DFT results

Formula; Space group; Theory; Result
CuCd2GaTe4; I-4; r2SCAN+rVV10; "density 5.90 g/cm³; energy above competing phases 12 meV/atom; cohesive energy 2.87 eV/atom"
Ba4Bi3; I-43d; r2SCAN meta-GGA; "density 6.42 g/cm³; energy above competing phases 26 meV/atom; cohesive energy 3.30 eV/atom; states at Fermi level 1.06 per eV per atom"
KNaS2O5; P2_1/m; DFT (PBEsol); "density 2.098 g/cm³; mean distance to the nearest neighbour 1.709 Å; lattice constant a 6.274 Å; lattice constant b 5.960 Å; β of the conventional cell 104.5 °; mean distance from K to its 7 nearest neighbours 2.834 Å"
AgMg2GaS4; Pmn2_1; r2SCAN+rVV10; "density 3.35 g/cm³; energy above competing phases 27 meV/atom; cohesive energy 3.90 eV/atom"